{"compound": "Ca2AlWO6", "space_group": "P21/c", "method": "r2SCAN+U", "mh at 2° to the (001) plane normal [m0]": 3.3, "effective mass of holes in the b direction [m0]": 6.4, "hole mass 2° off the a-axis [m0]": 12}
{"compound": "AcIN2Np", "space_group": "P21/m, no. 11", "method": "r2SCAN+rVV10", "effective mass of holes in the b direction [m0]": 1.8, "hole effective mass along the c axis [m0]": 16}
{"compound": "RbCmCl4", "space_group": "P-1, no. 2", "method": "r2SCAN+rVV10", "effective mass of holes at 9° to the ac-plane normal [m0]": 3.1, "hole mass 9° off the a-axis [m0]": 6.8, "mh at 2° to the (001) plane normal [m0]": 21}
{"compound": "BiKO5Ra2", "space_group": "Immm, no. 71", "method": "DFT-r2SCAN", "hole effective mass along the c axis [m0]": 2.9, "hole effective mass along a [m0]": 3.1, "effective mass of holes in the b direction [m0]": 4.4}
{"compound": "Cl2CoO2Sr2", "space_group": "I4/mmm, no. 139", "method": "r2SCAN+U", "hole effective mass in the ab plane [m0]": 0.59}
{"compound": "CuO8P2Sb", "space_group": "P21/m, no. 11", "method": "DFT-r2SCAN", "effective mass of holes in the b direction [m0]": 0.86, "hole effective mass along a [m0]": 3.4, "mh* (⊥ ab plane) [m0]": 32}
{"compound": "C12H10CdN2O4", "space_group": "I4122, no. 98", "method": "r2SCAN+rVV10", "hole effective mass in the ab plane [m0]": 7.0, "hole effective mass along the c axis [m0]": 2.5}
{"compound": "CsRbAu2", "space_group": "Amm2", "method": "DFT-r2SCAN", "hole effective mass along the c axis [m0]": 0.28, "hole effective mass along a [m0]": 0.47, "effective mass of holes in the b direction [m0]": 0.48}